DFT results

r2SCAN run on Ge2N2O (No. 36), -0.8% biaxial strain in the (001) plane (remark: without LO-TO splitting) finished: top zone-centre optical mode = 915 cm^-1
PBEsol run on ZnPbP2 (I-42d), +3% biaxial strain in the (001) plane (remark: without LO-TO splitting) finished: top zone-centre optical mode = 318 cm^-1
r2SCAN run on AuBiGe (No. 156) (remark: without LO-TO splitting) finished: top zone-centre optical mode = 153 cm^-1
r2SCAN run on CuGe4O12Y2 (No. 2) (remark: without LO-TO splitting) finished: top zone-centre optical mode = 886 cm^-1
r2SCAN run on Ga3AsSb2 (P3m1) (remark: without LO-TO splitting) finished: top zone-centre optical mode = 252 cm^-1
r2SCAN run on Cs2Cu3F12Sn (No. 166) (remark: has imaginary modes; without LO-TO splitting) finished: top zone-centre optical mode = 569 cm^-1
r2SCAN run on BeCdO2 (No. 122) (remark: without LO-TO splitting) finished: top zone-centre optical mode = 700 cm^-1
r2SCAN run on SrMgC4 (Cmmm) (remark: without LO-TO splitting) finished: top zone-centre optical mode = 1970 cm^-1
HSE06 run on MgNiRuZr (No. 216) (remark: without LO-TO splitting) finished: top zone-centre optical mode = 307 cm^-1
HSE06 run on AgMgZn (No. 187) (remark: without LO-TO splitting) finished: top zone-centre optical mode = 195 cm^-1
PET-MAD-S 1.6 (machine-learned potential) run on AuCd-type MoPt (remark: without LO-TO splitting) finished: top zone-centre optical mode = 216 cm^-1
r2SCAN run on H2MgO6Se2 (No. 14) (remark: without LO-TO splitting) finished: top zone-centre optical mode = 2948 cm^-1
PBEsol run on Ba3MoO6 (No. 12), +0.75% biaxial strain in the (001) plane (remark: without LO-TO splitting) finished: top zone-centre optical mode = 744 cm^-1
r2SCAN run on CuO7SrV2 (No. 62) (remark: has imaginary modes; without LO-TO splitting) finished: top zone-centre optical mode = 1053 cm^-1
SevenNet-l3i5 (machine-learned potential) run on Cl6LiNb (No. 148) (remark: without LO-TO splitting) finished: top zone-centre optical mode = 350 cm^-1
PET-OMat-S (machine-learned potential) run on Rb2BaPb2Te4 (C2/m) (remark: without LO-TO splitting) finished: top zone-centre optical mode = 127 cm^-1